Q: What does EAM (force field) give for Fe₃Co₂PtNi₆ (No. 6) (remark: doubtful: it relaxed to a cell whose proportions differ from the given one's by over 8%)?
A: The unit-cell volume (Z = 1) is 134.8 Å³.

Q: What does MACE-MPA-0 (machine-learned potential) give for TiZrO4 (P-4m2)?
A: The unit-cell volume is 66.38 Å³, the number of formula units Z is 1 and the volume per atom is 11.06 Å³.

Task: estimate the PBEsol result for RbK5I6 (C2/m).
Answer: unit-cell volume (24 atoms) 1049 Å³

Q: What does r2SCAN+U+rVV10 give for Cs₂NbVBr₆ (No. 164)?
A: The unit-cell volume (10 atoms) is 322.0 Å³.